| Compound | Space group | Theory | Remark | Result |
|---|---|---|---|---|
| KC3O3 | Fddd | r2SCAN + spin-orbit coupling | The undoped crystal's own electrons and holes change the coefficient by 10 μV/K or more up to 10¹⁸ per cm³ at 900 K, and the second set's often at heavier doping and lower temperature too. Those values hang on the gap, and on giving electrons and holes the same relaxation time. r2SCAN usually makes a gap too narrow. HSE06 gives these bands a gap of 1.79 eV; The holes are so heavy that they may hop rather than move in bands, which the calculation assumes | Seebeck coefficient along a at zero doping and T = 900 K 136 uV/K; undoped b-axis Seebeck coefficient at 900 K 43 uV/K; intrinsic Seebeck coefficient along the c axis at 900 K -105 uV/K |
| NiSiTe | Pca2_1 | r2SCAN + spin-orbit coupling | The undoped crystal's own electrons and holes change the coefficient by 10 μV/K or more up to 10²¹ per cm³ at 300 K, up to 10²¹ at 600 K and up to 10²¹ at 900 K, and the second set's often at heavier doping and lower temperature too. Those values hang on the overlap, and on giving electrons and holes the same relaxation time. r2SCAN can close a real gap. HSE06 gives these bands no gap | Seebeck coefficient along a at zero doping and T = 300 K 39 uV/K; Seebeck coefficient along a at zero doping and T = 600 K 61 uV/K; Seebeck coefficient along a at zero doping and T = 900 K 64 uV/K; undoped b-axis Seebeck coefficient at 300 K 47 uV/K; undoped b-axis Seebeck coefficient at 600 K 78 uV/K; undoped b-axis Seebeck coefficient at 900 K 79 uV/K |
| MgCd4O5 | I-4 | r2SCAN + spin-orbit coupling | The undoped crystal's own electrons and holes change the coefficient by 10 μV/K or more up to 10¹⁸ per cm³ at 600 K and up to 10¹⁹ at 900 K, and the second set's often at heavier doping and lower temperature too. Those values, of which some even have their sign reversed, hang on the gap, and on giving electrons and holes the same relaxation time. r2SCAN usually makes a gap too narrow. HSE06 gives these bands a gap of 1.62 eV | S_undoped(600 K) -459 uV/K; S_undoped(900 K) -301 uV/K |
| Y3CuGeSe7 | P63 | r2SCAN + spin-orbit coupling | - | Seebeck coefficient along a at zero doping and T = 900 K -138 uV/K; intrinsic Seebeck coefficient along the c axis at 900 K -817 uV/K |
| AgAuS | P2_1/m | r2SCAN + spin-orbit coupling | The undoped crystal's own electrons and holes change the coefficient by 10 μV/K or more up to 10¹⁸ per cm³ at 600 K and up to 10¹⁹ at 900 K, and the second set's often at heavier doping and lower temperature too. Those values, of which some even have their sign reversed, hang on the gap, and on giving electrons and holes the same relaxation time. r2SCAN usually makes a gap too narrow. HSE06 gives these bands a gap of 0.75 eV | S_undoped(300 K) -223 uV/K; S_undoped(600 K) -134 uV/K; S_undoped(900 K) -100 uV/K |
| KCu3Se2 | C2/m | HSE06 + spin-orbit coupling | - | intrinsic Seebeck coefficient along the direction of highest electrical conductivity at 600 K 322 uV/K; intrinsic Seebeck coefficient along the direction of highest electrical conductivity at 900 K 244 uV/K; intrinsic Seebeck coefficient along the second most conductive axis at 600 K -888 uV/K; intrinsic Seebeck coefficient along the second most conductive axis at 900 K -629 uV/K; thermoelectric power of the undoped crystal along its least conducting principal axis at 600 K -758 uV/K; thermoelectric power of the undoped crystal along its least conducting principal axis at 900 K -470 uV/K |
| MgAuO2 | Cmmm | HSE06 + spin-orbit coupling | - | intrinsic Seebeck coefficient along the c axis at 300 K 310 uV/K; intrinsic Seebeck coefficient along the c axis at 600 K 180 uV/K; intrinsic Seebeck coefficient along the c axis at 900 K 146 uV/K |
| Ag2ZnSnTe3S | Cm | HSE06 + spin-orbit coupling | - | thermoelectric power of the undoped crystal along its least conducting principal axis at 300 K -422 uV/K; thermoelectric power of the undoped crystal along its least conducting principal axis at 600 K -241 uV/K; thermoelectric power of the undoped crystal along its least conducting principal axis at 900 K -176 uV/K |
| ordered ZrTe0.5S1.5 | C2/m | HSE06 + spin-orbit coupling | - | S_undoped(300 K) 368 uV/K; S_undoped(600 K) 200 uV/K; S_undoped(900 K) 136 uV/K |
| platinous sulfide | P4_2/mmc | HSE06 + spin-orbit coupling | - | Seebeck coefficient along a at zero doping and T = 900 K -99 uV/K; intrinsic Seebeck coefficient along the c axis at 900 K -821 uV/K |
| Hf2ZrPt4Sb4 | I-42m | r2SCAN + spin-orbit coupling | The undoped crystal's own electrons and holes change the coefficient by 10 μV/K or more up to 10¹⁸ per cm³ at 900 K, and the second set's often at heavier doping and lower temperature too. Those values hang on the gap, and on giving electrons and holes the same relaxation time. HSE06 gives these bands a gap of 1.33 eV | Seebeck coefficient along a at zero doping and T = 600 K 134 uV/K; Seebeck coefficient along a at zero doping and T = 900 K 50 uV/K; intrinsic Seebeck coefficient along the c axis at 600 K -26 uV/K; intrinsic Seebeck coefficient along the c axis at 900 K -53 uV/K |
| LiIrSn4 | I4/mcm | r2SCAN + spin-orbit coupling | The undoped crystal's own electrons and holes change the coefficient by 10 μV/K or more up to 10²¹ per cm³ at 300 K, up to 10²¹ at 600 K and up to 10²¹ at 900 K, and the second set's often at heavier doping and lower temperature too. Those values, of which some even have their sign reversed, hang on the overlap, and on giving electrons and holes the same relaxation time. HSE06 gives these bands no gap | S_undoped(300 K) -21 uV/K; S_undoped(600 K) -19 uV/K; S_undoped(900 K) -14 uV/K |